When Fe4Bi2O9 (#55) (structure optimized with r2SCAN+U) is calculated with r²SCAN+U with independent particles and HSE06's gap, where absorption reaches 1 per μm, the calculated optical band gap is 3.72 eV. When Fe4Bi2O9 (Pbam) is measured, the band gap is 2.1 eV (approximate value).